Calculated properties

RPBE gives the Sm-Rh-Zn compound Sm2Rh3Zn (R-3m) an adsorption energy of N by RPBE of -0.50 eV. RPBE gives a (001) slab of titanium tantalum molybdenum phosphide (TiTa6MoP8) (Cmm2) an adsorption energy of N by RPBE of -0.71 eV.